amorphous W65Al19Ni16; r2SCAN meta-GGA (remark: a learned potential made the glass; some cells are partly ordered; not converged); 300 K thermopower: 1.0 μV/K
nickel-molybdenum-boron amorphous alloy (56 at.% Ni, 21 at.% Mo and 23 at.% B); r2SCAN meta-GGA (remark: a learned potential made the glass; not converged); 300 K thermopower: 1.3 μV/K
amorphous molybdenum-silicon-boron-nitrogen (58 at.% Mo, 12 at.% Si, 6 at.% B and 24 at.% N); r2SCAN meta-GGA (remark: a learned potential made the glass; not converged); 300 K thermopower: -2.3 μV/K
zirconium-copper-aluminum-nickel amorphous alloy (40 at.% Zr, 35 at.% Cu, 15 at.% Al and 10 at.% Ni); r2SCAN meta-GGA (remark: a learned potential made the glass; not converged); 300 K thermopower: 0.9 μV/K